Formula  Symmetry  Functional  Remark  Result
Ge2SeI2  R-3m, rhombohedral  r²SCAN+rVV10  -  magnetic moment per formula unit 0.00 μB
Th5Cu2P2O8  I4/mmm, tetragonal  r²SCAN  -  total spin moment 0.00 μB/formula unit
Tl2Co2Te2Cl  Cmmm  r²SCAN+rVV10  -  net moment 0.00 μB/formula unit
WMnO4  P2/c, monoclinic  r²SCAN  other calculations of this phase find no net moment  net magnetic moment 5.00 μB/formula unit
C15 Co2Hf  Fd-3m, cubic  r²SCAN  -  net magnetic moment per f.u. 2.0 μ_B
fluorite-type PtAl2  Fm-3m  r²SCAN  -  total spin moment 0.00 μB/formula unit
CuNiCo2  Imm2, orthorhombic  PBEsol  another spin order may be lower  net magnetic moment 3.84 μB/formula unit
InCdPS  R3m, rhombohedral  r²SCAN+rVV10  -  magnetic moment per formula unit 0.00 μB